VAu$_{6}$Zn (P4/mmm, No. 123) was studied in DFT (r2SCAN), where its states at Fermi level with spin-orbit coupling equals 0.38 per eV per atom.

Within DFT (r2SCAN), La$_{2}$MgNi$_{4}$Sb$_{3}$ (P$\bar{4}$m2, No. 115) is found to have a states at Fermi level with spin-orbit coupling of 0.56 per eV per atom.

Within r2SCAN+rVV10, Ba$_{2}$Au$_{3}$GaSb$_{4}$ (P$\bar{4}$m2, No. 115) is found to have a states at Fermi level with spin-orbit coupling of 0.28 per eV per atom.

Within r2SCAN+rVV10, Ca$_{2}$InSbAs (P2$_{1}$/m, No. 11) is found to have a states at Fermi level with spin-orbit coupling of 0.16 per eV per atom.

Within DFT (r2SCAN), YRhBi (Pnma, No. 62) is found to have a states at Fermi level with spin-orbit coupling of 0.48 per eV per atom.

Within DFT (r2SCAN), Mn$_{2}$AuC (R$\bar{3}$m, No. 166) is found to have a states at Fermi level with spin-orbit coupling of 0.33 per eV per atom.

BaSrPtAl (R3m, No. 160) was studied in r2SCAN+rVV10, where its states at Fermi level with spin-orbit coupling equals 0.68 per eV per atom.

Within DFT (r2SCAN), CrPd$_{9}$Te$_{2}$ (P4/mmm, No. 123) is found to have a states at Fermi level with spin-orbit coupling of 0.79 per eV per atom.

Sr$_{2}$La$_{3}$Sn$_{4}$ (P2$_{1}$/c, No. 14) was studied in DFT (r2SCAN), where its states at Fermi level with spin-orbit coupling equals 0.35 per eV per atom.

Within DFT (r2SCAN), V$_{12}$FePt$_{3}$ (Pmmm, No. 47) is found to have a states at Fermi level with spin-orbit coupling of 0.86 per eV per atom and a cohesive energy with spin-orbit coupling of 5.13 eV/atom.

Within r2SCAN+rVV10, La$_{4}$GeTe$_{3}$ (I4/mmm, No. 139) is found to have a states at Fermi level with spin-orbit coupling of 0.44 per eV per atom.

Within DFT (r2SCAN), AgAu$_{4}$Zn$_{3}$ (I4/mmm, No. 139) is found to have a states at Fermi level with spin-orbit coupling of 0.23 per eV per atom.

Within DFT (r2SCAN), LaY$_{2}$MgAu$_{4}$ (R$\bar{3}$m, No. 166) is found to have a states at Fermi level with spin-orbit coupling of 0.63 per eV per atom.

BaPt$_{2}$Sb$_{2}$ (C2/m, No. 12) was studied in DFT (r2SCAN), where its states at Fermi level with spin-orbit coupling equals 0.49 per eV per atom.

Within DFT (r2SCAN), Hf$_{3}$CS$_{3}$ (P2$_{1}$/m, No. 11) is found to have a states at Fermi level with spin-orbit coupling of 0.19 per eV per atom and a cohesive energy with spin-orbit coupling of 6.53 eV/atom.

Within DFT (r2SCAN), Au$_{8}$Zn$_{2}$Sn (C2/m, No. 12) is found to have a states at Fermi level with spin-orbit coupling of 0.32 per eV per atom.

Within DFT (r2SCAN), Ag5Au5Sn2 (C2/m) is found to have a states at Fermi level with spin-orbit coupling of 0.29 per eV per atom.

Within r2SCAN+rVV10, chalcopyrite CdSnAs2 (I-42d) is found to have a states at Fermi level with spin-orbit coupling of 0.001 per eV per atom.

Within DFT (r2SCAN), TiMoAuAl (Pmmm, No. 47) is found to have a states at Fermi level with spin-orbit coupling of 0.56 per eV per atom.

Within DFT (r2SCAN), MnRh$_{2}$Ir (P4/mmm, No. 123) is found to have a states at Fermi level with spin-orbit coupling of 0.92 per eV per atom and a cohesive energy with spin-orbit coupling of 5.26 eV/atom.

Within DFT (r2SCAN), Fe$_{5}$RhIr$_{2}$ (I4/mmm, No. 139) is found to have a states at Fermi level with spin-orbit coupling of 0.32 per eV per atom and a cohesive energy with spin-orbit coupling of 5.32 eV/atom.

Within DFT (r2SCAN), CaAlSn$_{2}$ (I4/mmm, No. 139) is found to have a states at Fermi level with spin-orbit coupling of 0.31 per eV per atom.

IrTeSe$_{4}$ (C2/m, No. 12) was studied in r2SCAN+rVV10, where its states at Fermi level with spin-orbit coupling equals 0.37 per eV per atom.

Within r2SCAN+rVV10, AsTeSe3 (P21/m) is found to have a states at Fermi level with spin-orbit coupling of 0.21 per eV per atom.